| Crystal | Symmetry | Method | Result |
|---|---|---|---|
| SrCaZn2 | Pmc21 | r²SCAN | ΔH$_{f}$ -0.22 eV atom⁻¹ |
| La$_{5}$Pd$_{2}$As (lanthanum palladium arsenide) | I4/mcm | r²SCAN | magnetic moment 0.07 μB per atom |